We ran r2SCAN on Mn6CoRu in Cmmm and found that its D<sub>calc</sub> is 7.55 g/cm^3, its E<sub>hull</sub> (compound itself excluded from the hull) is 23 meV per atom, its cohesive energy (E<sub>coh</sub>) is 3.94 eV atom⁻¹ and its electronic density of states at the Fermi level N(E<sub>F</sub>) is 0.35 per eV per atom.
We ran HSE06 on Rb2PdSSe in Cm and found that its D<sub>calc</sub> is 4.566 g/cm^3, its avg. NN distance r<sub>NN</sub> is 2.820 angstrom, its unit-cell edge length a is 13.48 angstrom, its lattice parameter b is 10.06 angstrom, its c-axis length is 8.410 angstrom and its angle β between the conventional lattice vectors a and c is 97.75 °.
When CoSn<sub>2</sub> (cobalt distannide) in Fm-3m, no. 225 (+0.5% (001) biaxial strain) is calculated with r2SCAN, the D<sub>calc</sub> is 8.448 g/cm^3, the avg. NN distance r<sub>NN</sub> is 2.665 angstrom, the minimum first-shell coordination distance d<sub>min</sub> of Sn is 2.665 angstrom, the maximum first-shell Sn–neighbour separation r<sub>max</sub> is 2.665 angstrom and the out-of-plane strain normal to (001) is -0.360 %.
When Ti<sub>4</sub>As<sub>4</sub>Te<sub>3</sub>Se in C2, no. 5 is calculated with r2SCAN, the D<sub>calc</sub> is 6.680 g/cm^3, the avg. NN distance r<sub>NN</sub> is 2.677 angstrom, the unit-cell edge length a is 6.324 angstrom, the lattice parameter b is 12.72 angstrom, the c-axis length is 6.326 angstrom and the angle β between the conventional lattice vectors a and c is 111.4 °.
We ran HSE06+D3 on Sb<sub>4</sub>S<sub>2</sub>TeSeCl<sub>4</sub> in Cm, no. 8 and found that its D<sub>calc</sub> is 4.134 g/cm^3, its avg. NN distance r<sub>NN</sub> is 2.586 angstrom, its unit-cell edge length a is 25.86 angstrom, its lattice parameter b is 3.882 angstrom, its c-axis length is 7.536 angstrom and its angle β between the conventional lattice vectors a and c is 107.2 °.
We ran r2SCAN+rVV10 on Y<sub>2</sub>C<sub>3</sub>Te in C2/m, no. 12 and found that its D<sub>calc</sub> is 4.18 g/cm^3, its E<sub>hull</sub> (compound itself excluded from the hull) is 257 meV per atom and its cohesive energy (E<sub>coh</sub>) is 6.27 eV atom⁻¹.
We ran r2SCAN on Ni<sub>5</sub>Pt<sub>6</sub>Sn in Immm, no. 71 and found that its D<sub>calc</sub> is 15.8 g/cm^3.
We ran r2SCAN on Gd5Ru2O12 in C2/m and found that its D<sub>calc</sub> is 7.59 g/cm^3, its E<sub>hull</sub> (compound itself excluded from the hull) is -27 meV per atom and its cohesive energy (E<sub>coh</sub>) is 6.44 eV atom⁻¹.
We ran r2SCAN on ScCo<sub>2</sub>Ge in Fm-3m, no. 225 and found that its D<sub>calc</sub> is 7.43 g/cm^3, its cohesive energy (E<sub>coh</sub>) is 4.75 eV atom⁻¹ and its electronic density of states at the Fermi level N(E<sub>F</sub>) is 0.23 per eV per atom.
When Sr<sub>7</sub>SiN<sub>6</sub> in Pbcn, no. 60 is calculated with r2SCAN, the D<sub>calc</sub> is 4.70 g/cm^3, the E<sub>hull</sub> (compound itself excluded from the hull) is -4 meV per atom and the cohesive energy (E<sub>coh</sub>) is 4.21 eV atom⁻¹.
When a-(In<sub>2</sub>O<sub>3</sub>)<sub>0.6</sub>(SnO<sub>2</sub>)<sub>0.24</sub>(HfO<sub>2</sub>)<sub>0.16</sub> is calculated with r2SCAN+rVV10 (remark: a learned potential made the glass), the material density is 6.994 g/cm^3, the Young's modulus of elasticity is 105.307 GPa, the average cation CN is 5.688, the mean bond length is 2.133 angstrom and the formation energy E<sub>f</sub> is -1.980 eV atom⁻¹.
When TlThF<sub>5</sub> in P2<sub>1</sub>/c, no. 14 is calculated with r2SCAN, the D<sub>calc</sub> is 7.65 g/cm^3, the E<sub>hull</sub> (compound itself excluded from the hull) is -6 meV per atom and the cohesive energy (E<sub>coh</sub>) is 5.52 eV atom⁻¹.
When Co<sub>8</sub>UO<sub>4</sub>(SO<sub>4</sub>)<sub>7</sub> in Cmm2, no. 35 is calculated with r2SCAN+U, the D<sub>calc</sub> is 4.39 g/cm^3 and the E<sub>hull</sub> (compound itself excluded from the hull) is 63 meV per atom.
We ran r2SCAN on AlGeS in Cmcm and found that its D<sub>calc</sub> is 2.43 g/cm^3, its E<sub>hull</sub> (compound itself excluded from the hull) is 137 meV per atom and its cohesive energy (E<sub>coh</sub>) is 4.07 eV atom⁻¹.
When Co<sub>12</sub>PdCu<sub>2</sub> in C2/m, no. 12 is calculated with r2SCAN, the D<sub>calc</sub> is 9.29 g/cm^3, the cohesive energy (E<sub>coh</sub>) is 4.55 eV atom⁻¹ and the electronic density of states at the Fermi level N(E<sub>F</sub>) is 0.64 per eV per atom.
When amorphous Si70Y30 oxynitride with 40% N is calculated with a learned potential, the mass density ρ<sub>m</sub> is 3.548 g/cm^3, the atomic number density is 77.855 atoms/nm³ and the average cation coordination is 4.755.